First-principles data

compound & symmetry & theory & result \\
\hline
SnCuTi & P63/mmc, no. 194 & r2SCAN & Ti spin moment magnitude (with SOC) 0.41 μ_B \\
CuScSnS3 & Cmcm & r2SCAN & n(Cu 3d) per atom summed over filled states 9.7; band center ε_3d − E_VBM of occupied Cu states -2.47 eV; n(Sc 3d) per atom summed over filled states 1.7; n(Sn 5s) per atom summed over filled states 1.9; band center ε_5s − E_VBM of occupied Sn states -5.92 eV; n(Sn 5p) per atom summed over filled states 1.5 \\